First-principles data

| compound | symmetry | method | result |
|---|---|---|---|
| MnBa2F6 | I4/mmm, #139 | r²SCAN+U | unit cell volume 284.2 Å³; number of atoms in the cell 18 |
| Co7Mn | Fm-3m, #225 | r²SCAN+rVV10 | unit cell volume 353.7 Å³; number of formula units Z 4; volume per atom 11.05 Å³ |
| CuPd4Ni3 | R-3m, #166 | DFT (r2SCAN) | unit-cell volume (hexagonal axes, Z = 3) 315.8 Å³ |
| Ni4Ti3Si4 | Immm, #71 | DFT-PBEsol | unit cell volume 278.6 Å³; number of atoms in the cell 22 |
| VNbTa2O10 | Pm, #6 | PET-OMAD-S (machine-learned potential) | volume of the conventional unit cell 237.3 Å³; number of formula units Z 1 |
| Hg3BeS4 | P-43m, #215 | DFT-PBEsol | unit cell volume 177.3 Å³; number of atoms in the cell 8 |
| La4SI5 | C2/m, #12 | r²SCAN+rVV10 | cell volume V (20 atoms) 720.6 Å³; volume per atom 36.03 Å³ |
| Nb3B2 | P4/mbm | DFT (r2SCAN) | unit-cell volume 126.9 Å³; number of formula units Z 2 |
| LiSr2AgH6 | Fm-3m | r²SCAN+rVV10 | conventional cell volume 468.4 Å³; number of atoms in the cell 40 |
| MoLaO4 | P2_1/c, #14 | hybrid DFT (HSE06) | volume of the unit cell (24 atoms) 319.0 Å³ |
| Zr2Si2AsTe | P4/nmm, #129 | r²SCAN+rVV10 | volume of the conventional unit cell 242.4 Å³; number of atoms in the cell 12 |
| VTi3Sr4N8 | P4mm, #99 | revTPSS | unit cell volume 229.6 Å³; number of formula units Z 1; volume per atom 14.35 Å³ |
| ThNF | F-43m | hybrid DFT (HSE06) | volume of the conventional unit cell 182.3 Å³; number of formula units Z 4 |
| IrPtCu2Al4 | P3m1 | SOGGA | unit cell volume 115.2 Å³; number of formula units Z 1 |
| Ga2CdHg3S2Cl6 | P-1, #2 | HSEsol | volume of the conventional unit cell (14 atoms) 367.9 Å³ |
| VInO4 | F-43m, #216 | hybrid DFT (HSE06) | unit-cell volume 623.8 Å³; number of atoms in the cell 24; volume per atom 25.99 Å³ |
| TiSnSr2O6 | Pmm2, #25 | DFT-PBE | volume of the unit cell 131.8 Å³; number of formula units Z 1 |
| Pd7ZrGe2 | I4/mmm, #139 | DFT (r2SCAN) | volume of the unit cell (Z = 2) 324.6 Å³ |
| NbLaO3 | P1, #1 | DFT (r2SCAN) | unit-cell volume 858.0 Å³; number of atoms in the cell 60 |
| AlIn2NSb2 | P3m1, #156 | DFT (r2SCAN) | unit-cell volume 155.8 Å³; number of formula units Z 1 |
| AuP | Imma | DFT (r2SCAN) | volume of the unit cell 182.6 Å³; number of formula units Z 4 |
| K2PaI2Br4 | C2/m | r²SCAN+rVV10 | conventional cell volume 686.5 Å³; number of atoms in the cell 18 |
| CdSc2Si2 | P4/mbm, #127 | SCAN | conventional cell volume 183.7 Å³; number of formula units Z 2; volume per atom 18.37 Å³ |
| Cs2O | Pnma, #62 | DFT (r2SCAN) | volume of the unit cell (Z = 4) 372.0 Å³ |
| Sn2Li2RbCsS4 | Cm, #8 | DFT-PBEsol | conventional cell volume (20 atoms) 543.7 Å³; volume per atom 27.19 Å³ |
| GaInMg4P2N8 | Pm, #6 | DFT-PBEsol | unit cell volume (16 atoms) 183.6 Å³; volume per atom 11.47 Å³ |
| rock-salt NaBr | Fm-3m | PET-OMATPES (a learned potential that was trained on r²SCAN), at its own relaxed structure and not DFT's | volume of the unit cell 207.7 Å³; number of atoms in the cell 8 |
| CdZnAs4 | P21/c | DFT (r2SCAN) | conventional cell volume 605.5 Å³; number of atoms in the cell 24; volume per atom 25.23 Å³ |
| AlAsO4 | I-4, #82 | DFT (r2SCAN) | unit cell volume (12 atoms) 195.6 Å³ |
| Mo3Nb5 | P4/mmm, #123 | SevenNet-0 (machine-learned potential) | unit cell volume (Z = 1) 139.0 Å³ |
| Li6ZnCl8 | Fm-3m | DFT (r2SCAN) | cell volume 1072 Å³; number of atoms in the cell 60; volume per atom 17.87 Å³ |
| KAg2SbS3 | P-1 | LAK | volume of the conventional unit cell 744.0 Å³; number of atoms in the cell 28 |